[r²SCAN] Mg3Pd4Sn2 (P-3m1): volume of the conventional unit cell = 153.8 Å³, number of formula units Z = 1, volume per atom = 17.09 Å³
[PET-OMat-S (machine-learned potential)] Pd4AuCu (P4/mmm): volume of the conventional unit cell (6 atoms) = 90.97 Å³
[r2SCAN+rVV10] Y3Se (R-3m): volume of the conventional unit cell (hexagonal axes) = 356.6 Å³, number of formula units Z = 3
[r²SCAN] δ-Ni2Al3: volume of the conventional unit cell = 67.44 Å³, number of atoms in the cell = 5
[r²SCAN] orthorhombic TiH3 (Pnnm): cell volume V (16 atoms) = 92.00 Å³
[vdW-DF3-opt2] monoclinic AsSeBr (P21/m): volume of the conventional unit cell (Z = 2) = 158.8 Å³
[r²SCAN] tetragonal Al4Cu2Fe (I4/mmm): unit cell volume = 195.7 Å³, number of formula units Z = 2, volume per atom = 13.98 Å³
[rev-vdW-DF2] monoclinic SnNbZr2S6Te2 (Cm): unit cell volume (24 atoms) = 583.2 Å³
[r2SCAN+U] monoclinic MnCuAg2O4 (P2/m): cell volume V (8 atoms) = 95.92 Å³, volume per atom = 11.99 Å³
[r²SCAN] trigonal Al2In4N3Sb3 (P3m1): volume of the conventional unit cell (Z = 1) = 253.2 Å³
[r²SCAN] orthorhombic Rh2Mg3Ba (Cmcm): unit cell volume (24 atoms) = 525.6 Å³
[r2SCAN+rVV10] monoclinic Sb2SeS2 (P21): unit cell volume = 286.0 Å³, number of formula units Z = 2
[HSE] α-SbO2: unit cell volume = 312.5 Å³, number of atoms in the cell = 24, volume per atom = 13.02 Å³
[r²SCAN] tetragonal GaIn4Ti5 (P4/mmm): cell volume V = 184.2 Å³, number of formula units Z = 1, volume per atom = 18.42 Å³
[Stillinger-Weber (force field)] orthorhombic Hg3CdS2Se2 (Amm2): unit cell volume = 423.9 Å³, number of atoms in the cell = 16, volume per atom = 26.49 Å³
[vdW-DF-C09] rhombohedral Sn4Au2Pd (R-3m): volume of the conventional unit cell (hexagonal axes) = 483.9 Å³, number of atoms in the cell = 21
[HSE] tetragonal ZnHgCd2S4 (I-42m): volume of the unit cell = 386.1 Å³, number of formula units Z = 2
[GGA-PBEsol] rhombohedral AlPd2Sc4 (R-3m): unit-cell volume (hexagonal axes, 21 atoms) = 409.4 Å³, volume per atom = 19.50 Å³
[GGA-PBEsol] trigonal AgYOTe (P3m1): unit cell volume (Z = 1) = 89.25 Å³
[DFT-LDA] NOBr (Pnma): unit cell volume (12 atoms) = 198.0 Å³
[r2SCAN+rVV10] rhombohedral RhGaTe3 (R3m): unit cell volume (hexagonal axes) = 414.3 Å³, number of formula units Z = 3
[GGA-PBEsol] orthorhombic Hg6S5Se (C222): cell volume = 621.8 Å³, number of formula units Z = 2
[SevenNet-0 (machine-learned potential)] Ti4Mo2CN (P-3m1) (remark: doubtful: it relaxed to a cell whose proportions differ from the given one's by over 8%): cell volume (Z = 1) = 107.8 Å³
[SevenNet-0 (machine-learned potential)] orthorhombic AgLuOS (Cmme): unit cell volume (Z = 4) = 274.8 Å³
[HSE] AgZn2GaSe4 (I-42m): cell volume = 385.7 Å³, number of atoms in the cell = 16
[r2SCAN+rVV10] monoclinic C8H8CuN10O4 (P21/c): volume of the conventional unit cell (62 atoms) = 626.8 Å³
[PET-OMAD-S (machine-learned potential)] hexagonal NiHI (P63/mmc): conventional cell volume (6 atoms) = 101.5 Å³
[r²SCAN] cubic In2Sc6O (Fm-3m): conventional cell volume = 724.3 Å³, number of formula units Z = 4
[HSE] y-Y2Si2O7: volume of the unit cell = 283.1 Å³, number of atoms in the cell = 22
[MACE-MPA-0 (machine-learned potential)] rhombohedral AlLuO3 (R3c): unit-cell volume (hexagonal axes) = 307.3 Å³, number of atoms in the cell = 30
[HSE] hexagonal GaW2C (P63/mmc): cell volume (8 atoms) = 105.3 Å³
[GGA-PBE] rhombohedral Fe2Ce5B6 (R-3m): volume of the unit cell (hexagonal axes, Z = 3) = 532.0 Å³